First-principles data

PtTeSe [P3m1] by r2SCAN+rVV10 → lattice strain on going from bulk to free-standing monolayer -1.9 %, layer-to-layer distance in the crystal 5.14 angstrom, d_min (interlayer, atom to atom) 3.36 angstrom
AuMgBa2 [R3m] by r2SCAN+rVV10 → lattice strain on going from bulk to free-standing monolayer 0.6 %, layer-to-layer distance in the crystal 8.38 angstrom, d_min (interlayer, atom to atom) 4.73 angstrom
HfTe [P4/nmm] by r2SCAN+rVV10 → lattice strain on going from bulk to free-standing monolayer -0.4 %, layer-to-layer distance in the crystal 7.20 angstrom, d_min (interlayer, atom to atom) 3.88 angstrom